Computed values

YIrAs (space group #109) | r2SCAN | formation energy -1.1 eV/atom
CaWO4(001) (I41/a) with a GeSe(001) (Pnma) overlayer | r²SCAN+rVV10 | work of interfacial separation 0.266 J/m^2 | minimum distance across the interface d_min 2.95 Å | interfacial dipole energy -0.315 eV
Li2CuTaS4 (space group #31) | HSE06 | calculated band gap 2.8 eV
Mg4PtAg (space group C2/m) | r2SCAN | Pt 5d PDOS at EF (states/eV/Pt atom) 0.16 | Ag 4d PDOS at EF (states/eV/Ag atom) 0.024
Au8Zn2Al (space group #12) | r2SCAN | magnitude of the Al quadrupole coupling constant 7.67 MHz | position of the highest-frequency peak in the aluminum NQR spectrum 2.09 MHz
m-HfO2, In_Hf–V_O center | HSE06 | metastable (+1/0) CTL above the VBM 3.78 eV | metastable (+1/0) CTL below the CBM 1.91 eV | metastable (0/-1) CTL above the VBM 3.26 eV | metastable (0/-1) CTL below the CBM 2.43 eV
CaCoTa2N4 (space group #63) | r2SCAN | number of 3d electrons per cobalt atom in filled states 7.5 | centroid of the occupied Co 3d PDOS (EF = 0) -3.18 eV | number of 5d electrons per tantalum atom in filled states 3.0 | centroid of the occupied Ta 5d PDOS (EF = 0) -4.91 eV | number of 2p electrons per nitrogen atom in filled states 4.3 | centroid of the occupied N 2p PDOS (EF = 0) -5.06 eV
BaSrSiO4 (space group #14) | r²SCAN+U, at the ground state's structure | estimated depth of the Ce³⁺ 5d level below the conduction band edge 1.66 eV
SrTa2Si4O14 (space group #7) | HSEsol | cell volume per atom 14 A^3/atom
thortveitite-type Ca2As2O7 (space group #12), mobile electrons | HSE06 + SOC | S at carrier concentration 1e+18 cm⁻³ and T = 600 K -498 μV K⁻¹ | S at carrier concentration 1e+19 cm⁻³ and T = 600 K -302 μV K⁻¹ | S at carrier concentration 1e+20 cm⁻³ and T = 600 K -128 μV K⁻¹
HfZrO4 (space group #7), La_Zr, ordered alloy | r2SCAN (remark: the host may rearrange around La_Zr(+1)) | (+1/0) CTL above the VBM -0.06 eV
Nb14ZnSn (space group #123) | r2SCAN | formation energy 0.0 eV/atom
WMo6 (space group #139) | r2SCAN | imaginary part of the interband dielectric function at 0.5 eV 17 | imaginary part of the interband dielectric function at 0.75 eV 20 | imaginary part of the interband dielectric function at 1 eV 20 | imaginary part of the interband dielectric function at 1.25 eV 19 | imaginary part of the interband dielectric function at 1.5 eV 21 | imaginary part of the interband dielectric function at 2 eV 30
RbKZn2Br6 (space group #15) | r²SCAN+rVV10 | mean net atomic charge of Rb from Bader analysis 0.87 e | mean net atomic charge of K from Bader analysis 0.86 e | mean net atomic charge of Zn from Bader analysis 0.99 e | mean net atomic charge of Br from Bader analysis -0.62 e
orthorhombic ZnGeN2 (space group Pna21), Al on Zn's site, in equilibrium with the phases into which the crystal would decompose | r²SCAN with HSE06 band edges (remark: further charges may be stable) | formation energy E_f of the defect with charge +1 for a Fermi level at the top of the valence band -1.73 eV | formation energy E_f of the defect with charge 0 for a Fermi level at the top of the valence band 1.50 eV
RbSb2 (space group #12), Te_Sb, 4i site at (0.43, 0, 0.18), under the growth conditions most favorable for the defect | r²SCAN+rVV10 with HSE06 band edges | defect formation energy E^f for a mid-gap Fermi level 1.10 eV
Sc3GeN (space group #221) | r2SCAN | elastic constant C11 257 GPa | elastic constant C12 55.3 GPa | elastic constant C44 79.2 GPa
LiAlGe6 (11-1) surface (space group #2) | r²SCAN+rVV10 | specific surface energy 1.1 J/m^2
Y5MgTe4 (001) surface (space group #87) | r²SCAN+rVV10 | specific surface energy 0.7 J/m^2
Sr2YAg5S6 (space group #12), Ag_Sr, under the most favorable growth conditions for the defect | r²SCAN with HSE06 band edges (remark: further charges may be stable) | formation energy E_f of the defect with charge -1 for a Fermi level at the top of the valence band 1.48 eV | formation energy E_f of the defect with charge -3 for a Fermi level at the top of the valence band 6.39 eV
Hf3NbV8 (space group #160) | r2SCAN | magnetic moment 0.2 μB/atom
SnAs3 (space group #166) | r2SCAN | density of states at the Fermi level with spin-orbit coupling 0.22 per eV per atom
NiPd14Au (space group Amm2) | r2SCAN | electronic density of states at the Fermi level N(EF) 1.08 per eV per atom
Ni2IrS4 (space group #74) | r2SCAN | m(Ir) 0.09 μB